* cubic Cr23C6 (Fm-3m): r2SCAN isochoric molar heat capacity at 50 K 55 J/(mol K), isochoric molar heat capacity at 100 K 249 J/(mol K), isochoric molar heat capacity at 200 K 496 J/(mol K), isochoric molar heat capacity at 298 K 597 J/(mol K), isochoric molar heat capacity at 600 K 687 J/(mol K), isochoric molar heat capacity at 1000 K 710 J/(mol K); vs experimental value: heat capacity = 149.2 cal/(mol K) (293 K)
* orthorhombic AuAsSe (Pca2_1): r²SCAN+rVV10 isochoric molar heat capacity at 50 K 28.2 J/(mol K), isochoric molar heat capacity at 100 K 51.3 J/(mol K), isochoric molar heat capacity at 200 K 67.2 J/(mol K), isochoric molar heat capacity at 298 K 71.1 J/(mol K), isochoric molar heat capacity at 600 K 73.8 J/(mol K), isochoric molar heat capacity at 1000 K 74.4 J/(mol K)
* MgPt5P (P4/mmm): r2SCAN isochoric molar heat capacity at 50 K 58.8 J/(mol K), isochoric molar heat capacity at 100 K 113.4 J/(mol K), isochoric molar heat capacity at 200 K 152.6 J/(mol K), isochoric molar heat capacity at 298 K 163.8 J/(mol K), isochoric molar heat capacity at 600 K 171.5 J/(mol K), isochoric molar heat capacity at 1000 K 173.6 J/(mol K)
* SnSi2O6 (C2/c): r2SCAN isochoric molar heat capacity at 50 K 16.2 J/(mol K), isochoric molar heat capacity at 100 K 50.4 J/(mol K), isochoric molar heat capacity at 200 K 106.2 J/(mol K), isochoric molar heat capacity at 298 K 143.1 J/(mol K), isochoric molar heat capacity at 600 K 193.5 J/(mol K), isochoric molar heat capacity at 1000 K 211.5 J/(mol K)